Calculated properties

We ran r²SCAN on InS (#58) (+0.5% (100) biaxial strain) and found that its minimum optical phonon frequency ω_min at the Γ point (imaginary modes negative) is 42.08 cm-1, its ⟨ε_∞⟩ is 7.918 and its polarization-averaged long-wavelength refractive index is 2.814. When Cr4AlN3 (P63/mmc) is calculated with MACE-MPA-0 (machine-learned potential), the formation energy is -0.38 eV per atom. When LaK3F7 (#8) is calculated with r²SCAN, the electric field gradient V_zz at La is 6.72 ×10²¹ V/m², the La quadrupolar asymmetry parameter η_Q is 0.39, the magnitude of C_Q(La) is 33.5 MHz and the highest La NQR frequency is 7.06 MHz. We ran r²SCAN on Al2AuPt9 (#123) and found that its 5d orbital population per Pt atom (occupied states) is 9.0, its occupied Pt 5d band centre relative to E_F is -3.45 eV, its 5d orbital population per Au atom (occupied states) is 9.6, its occupied Au 5d band centre relative to E_F is -4.37 eV, its 3p orbital population per Al atom (occupied states) is 2.1 and its occupied Al 3p band centre relative to E_F is -5.09 eV. When PdLaP (#194) is calculated with r²SCAN, the second-order elastic constant C11 is 198 GPa, the second-order elastic constant C12 is 91.0 GPa, the second-order elastic constant C13 is 68.6 GPa, the second-order elastic constant C33 is 145 GPa and the second-order elastic constant C44 is 41.9 GPa. When Ga3CuPr (#107) is calculated with r²SCAN, the 5d-projected local density of states at the Fermi level per eV per praseodymium atom is 0.53, the 3d-projected local density of states at the Fermi level per eV per copper atom is 0.075, the 4s-projected local density of states at the Fermi level per eV per gallium atom is 0.032 and the 4p-projected local density of states at the Fermi level per eV per gallium atom is 0.19. We ran r²SCAN+rVV10 on wurtzite CdS and found that its rms displacement of Cd along c at 298 K is 0.140 Å, its rms vibrational amplitude of cadmium in a direction perpendicular to c at 298 K is 0.135 Å, its rms displacement of S along c at 298 K is 0.124 Å and its rms vibrational amplitude of sulfur in a direction perpendicular to c at 298 K is 0.122 Å. We ran r²SCAN on o-MAX AlMo2ScC2 and found that its real part of the relative permittivity at 633 nm is 4.3 and its ε″(633 nm) is 15.